K2AgCdBr5 (Cmc21)
functional: r2SCAN+rVV10
cell volume V (Z = 4): 1063 Å³

TaOTe (Cmmm, no. 65)
functional: PBE
unit cell volume (Z = 4): 226.0 Å³

In5PAs3Sb (Cm, no. 8)
functional: GFN1-xTB (tight binding)
cell volume V: 577.4 Å³
number of formula units Z: 2

Ge2Si (Imma)
functional: r2SCAN
conventional cell volume: 262.0 Å³
number of atoms in the cell: 12

KNaTaNbO6 (Pmm2, no. 25)
functional: MACE-MPA-0 (machine-learned potential)
volume of the unit cell (10 atoms): 131.4 Å³
volume per atom: 13.14 Å³

La2AgAuIn2Ga4 (C2, no. 5)
functional: PBEsol
unit cell volume (20 atoms): 431.9 Å³

lithium orthotantalate (Li3TaO4) (I-42m, no. 121)
functional: GAM
unit cell volume (Z = 2): 191.6 Å³

Co2TaSi2 (I4/mmm)
functional: HSE12s
volume of the unit cell (10 atoms): 121.9 Å³

TaVMo2 (Cmmm)
functional: r2SCAN+D3(BJ)-ATM
volume of the unit cell (Z = 2): 123.4 Å³
volume per atom: 15.43 Å³

silicon diselenide (SiSe2) (P42/mnm, no. 136)
functional: r2SCAN
cell volume V (6 atoms): 132.4 Å³
volume per atom: 22.07 Å³

lithium vanadium pyrophosphate (LiVP2O7) (P21, no. 4)
functional: r2SCAN+U
conventional cell volume: 260.0 Å³
number of atoms in the cell: 22

TiTa3Al8 (P4/mmm, no. 123)
functional: r2SCAN
conventional cell volume: 572.0 Å³
number of atoms in the cell: 36